First-principles data

Within DFT-PBEsol, CsNaO8BrCl (R3m) is found to have a cell volume per atom of 16.2 Å³ per atom.
Within r2SCAN+rVV10, AgTi$_4$Te$_8$ (F$\bar{4}$3m, no. 216) is found to have a cell volume per atom of 28.1 Å³ per atom.